Calculated properties

| Compound | Space group | Theory | Electron phonon coupling lambda | Three lowest branches share of lambda [%] | Superconducting temperature [K] | Superconducting temperature anisotropic [K] | Superconducting temperature by McMillan's formula [K] | Superconducting temperature by Allen and Dynes formula [K] |
|---|---|---|---|---|---|---|---|---|
| GaCu2Ba | R-3m, no. 166 | DFT-r2SCAN | 0.53 | 68 | 0.87 | 0.98 | 0.98 | 1.0 |
| Pd5Ca | P6/mmm, no. 191 | DFT-r2SCAN | 0.44 | 40 | 0.35 | 0.45 | 0.40 | 0.41 |